* ScCoC2 in P4/nmm, No. 129, (100)-oriented surface, 11.6 Å film: HISS density of states within about 0.2 eV of the Fermi level 0.096 states/eV per atom
* theta-aluminum(III) oxide in C2/m, No. 12, H interstitial (H_i): r2SCAN with HSE06 band edges transition level above valence band (+1/-1) 4.34 eV, transition level below conduction band (+1/-1) 2.22 eV
* BaAuZn in C2/m, No. 12: DFT-r2SCAN nearest neighbours (Au–Zn) 2.63 Å, nearest neighbours (Ba–Au) 3.34 Å
* MgGa2Te4 in R-3m, No. 166: HSE06+D3(BJ) lowest optical phonon at the zone centre (negative if imaginary) 28.27 cm⁻¹